Calculated properties

formula  space group  method  unit cell volume (12 atoms) [Å³]
cubic BaSrGe  F-43m  r2SCAN  486.1